Formula; Space group; Case; Method; Remark; Result
Ca₃CuSn₂; P4/mmm; -; BEEF-vdW; -; density of states within about 0.2 eV of the Fermi level 0.484 states/eV per atom
Rh₂TiY; P4/mmm; -; r2SCAN meta-GGA; -; "density of states within about 0.2 eV of the Fermi level 0.762 states/eV per atom; mean Fermi velocity 3.250 10⁵ m/s; Drude plasma energy (mean over directions) 4.150 eV; Drude plasma energy (in the basal plane) 3.897 eV; Drude plasma energy (along c) 4.614 eV; resistivity times mean free path, ρλ (mean over directions) 12.84 10⁻¹⁶ Ω m²"
ordered Sn₀.₂₅Ge₀.₇₅; P4̄m2; -; HSE06 hybrid DFT; -; density of states within about 0.2 eV of the Fermi level 0.010 states/eV per atom
GaSbSeTe2; C2; -; r2SCAN meta-GGA; -; density of states within about 0.2 eV of the Fermi level 0.163 states/eV per atom
Nb₆Ru₇Ta(1 0 0) slab; C2/m; d_slab = 9.2 Å; r2SCAN meta-GGA; -; density of states within about 0.2 eV of the Fermi level 0.751 states/eV per atom
MgRhZr(0 0 1) slab; Pnma; d_slab = 4.1 Å; DFT-LDA; -; density of states within about 0.2 eV of the Fermi level 0.959 states/eV per atom
AuPt; R3̄m; -; HISS; -; "density of states within about 0.2 eV of the Fermi level 0.354 states/eV per atom; mean Fermi velocity 9.985 10⁵ m/s"
MnPd₆Ta; P4/mmm; 10 GPa; r2SCAN-L; -; "density of states within about 0.2 eV of the Fermi level 0.268 states/eV per atom; spin polarisation near the Fermi level 28.95 %; largest spin moment on one atom 4.033 μB"
Ag₈In(1 0 0) slab; I4/mmm; d_slab = 4.3 Å; r2SCAN+D3(BJ)-ATM; doubtful; density of states within about 0.2 eV of the Fermi level 0.228 states/eV per atom
InTa₇; Cmmm; 3 GPa; DFT-LDA; -; density of states within about 0.2 eV of the Fermi level 0.784 states/eV per atom
FeNi₃; I4/mmm; lattice fixed to that of Ni₃Al; MS1; doubtful: the average over energy may be far from the value at the Fermi level itself, and can even change the other way; density of states within about 0.2 eV of the Fermi level 0.721 states/eV per atom
Cd₃GeN; Pm3̄m; -; MS2; -; density of states within about 0.2 eV of the Fermi level 0.469 states/eV per atom
ordered LaCuAl₀.₅In₀.₅Ga₂; Pmm2; -1.5% equibiaxial strain in (100); HSE06 hybrid DFT; -; "density of states within about 0.2 eV of the Fermi level 0.226 states/eV per atom; energy relative to the unstrained cell 5.056 meV/atom; mean in-plane stress, positive in tension -2.684 GPa"
AuAg2Sn4; C2/m; -1.5% biaxial strain in the (001) plane; HSE12s; -; density of states within about 0.2 eV of the Fermi level 0.330 states/eV per atom
Ir2RhAl8; Immm; (001) surface, 11.4 Å film; HSE12s; -; density of states within about 0.2 eV of the Fermi level 0.257 states/eV per atom
InGaAs2; R-3m; (11-20) surface, 9.6 Å film; SG4; -; density of states within about 0.2 eV of the Fermi level 0.222 states/eV per atom